DFT results

PBE gives L12 YPt₃ in #221 a unit-cell volume of 69.94 Å³, a number of formula units Z of 1 and a volume per atom of 17.49 Å³.

r2SCAN+SOC predicts that LaZn₂HgSi in #42 has a unit-cell volume (Z = 4) of 404.2 Å³.

r2SCAN predicts that CoPd₂Se₄ in #12 has a unit-cell volume (14 atoms) of 256.5 Å³.

PET-MAD-S 1.6 (machine-learned potential) predicts that YLuSb in P4/nmm has a unit-cell volume (Z = 2) of 164.4 Å³ and a volume per atom of 27.40 Å³.

LDA predicts that LaPdNiP₂ in #119 has a unit-cell volume of 157.8 Å³ and a number of atoms in the cell of 10.

r2SCAN predicts that Na₂SrGeS₄ in #121 has a unit-cell volume of 384.0 Å³ and a number of formula units Z of 2.

LDA gives Cu₂OSe in #5 a unit-cell volume (Z = 2) of 113.2 Å³ and a volume per atom of 14.15 Å³.

r2SCAN+rVV10 predicts that Cd₄Te₃S in #25 has a unit-cell volume of 255.4 Å³ and a number of formula units Z of 1.

PET-OMAD-S (machine-learned potential) predicts that HfSe₂ (hafnium diselenide) in #137 has a unit-cell volume (Z = 2) of 138.6 Å³ and a volume per atom of 23.10 Å³.

HSE06 gives Mo (molybdenum) in #72 a unit-cell volume (12 atoms) of 188.2 Å³.

optB86b-vdW predicts that CdRe₂O₈ (cadmium perrhenate) in #164 has a unit-cell volume of 173.8 Å³, a number of formula units Z of 1 and a volume per atom of 15.80 Å³.

r2SCAN+rVV10 gives TlC₆F in #156 a unit-cell volume of 105.1 Å³, a number of atoms in the cell of 8 and a volume per atom of 13.14 Å³.